Simulation summary

Compound; Symmetry; Method; Result
Mg₂SSe; R3m; GGA-PBE; "cell volume (hexagonal axes) 306.5 Å³; number of formula units Z 3"
PbAl₂TiO₆; R32; r²SCAN; unit cell volume (hexagonal axes, Z = 3) 309.0 Å³
CdZnSe₂; R3m; DFT-LDA; "unit cell volume (hexagonal axes) 293.1 Å³; number of formula units Z 3"
V₃O₆(AsO₄); P4̄m2; r²SCAN+rVV10; unit cell volume (14 atoms) 172.3 Å³